First-principles data

monolayer ZrNCl supported on Sc(0001) / r²SCAN+rVV10 (remark: the sheet didn't stay whole) / unrelaxed work of separation 1.934 J/m² / spacing 2.302 Å / work function of the contact 3.683 eV / change of vacuum level on adding the sheet 0.602 eV
monolayer WSSe (S side down) on NbC(100) / r²SCAN+rVV10 / unrelaxed work of separation 0.665 J/m² / spacing 2.984 Å / work function of the contact 3.741 eV / change of vacuum level on adding the sheet -0.191 eV
monolayer α-In2Se3 (tetrahedral In down) supported on Bi(0001) / r²SCAN+rVV10 / unrelaxed work of separation 0.247 J/m² / spacing 3.374 Å / work function of the contact 4.173 eV / change of vacuum level on adding the sheet 1.517 eV
monolayer SnSe supported on Tl(10-10) / r²SCAN+rVV10 / unrelaxed work of separation 0.489 J/m² / spacing 2.92 Å / work function of the contact 3.65 eV / change of vacuum level on adding the sheet 0.212 eV
monolayer WS2 supported on Ru(0001) / r²SCAN+rVV10 / unrelaxed work of separation 1.524 J/m² / spacing 2.287 Å / work function of the contact 5.079 eV / change of vacuum level on adding the sheet -0.559 eV
monolayer MoSSe (S side down) supported on Pt(100) / r²SCAN+rVV10 / unrelaxed work of separation 1.70 J/m² / spacing 2.22 Å / work function of the contact 5.82 eV / change of vacuum level on adding the sheet -1.40 eV
monolayer HfS2 supported on Sn(101) / r²SCAN+rVV10 / unrelaxed work of separation 0.379 J/m² / spacing 2.92 Å / work function of the contact 4.38 eV / change of vacuum level on adding the sheet 0.749 eV
monolayer ZrSe3 supported on Mg(10-10) / r²SCAN+rVV10 (remark: the sheet didn't stay whole) / unrelaxed work of separation 1.347 J/m² / spacing 2.236 Å / work function of the contact 3.759 eV / change of vacuum level on adding the sheet 1.234 eV
monolayer MoS2 supported on Zn(0001) / r²SCAN+rVV10 / unrelaxed work of separation 0.449 J/m² / spacing 3.122 Å / work function of the contact 4.365 eV / change of vacuum level on adding the sheet 0.299 eV
monolayer GaSe on Ir(100) / r²SCAN+rVV10 / unrelaxed work of separation 1.19 J/m² / spacing 2.33 Å / work function of the contact 5.74 eV / change of vacuum level on adding the sheet -1.35 eV
monolayer PtSe2 supported on Ca2N / r²SCAN+rVV10 (remark: the sheet didn't stay whole) / unrelaxed work of separation 2.08 J/m² / spacing 2.44 Å / work function of the contact 3.59 eV / change of vacuum level on adding the sheet 1.15 eV
monolayer SnS supported on Cu(100) / r²SCAN+rVV10 / unrelaxed work of separation 1.095 J/m² / spacing 2.405 Å / work function of the contact 4.614 eV / change of vacuum level on adding the sheet -0.667 eV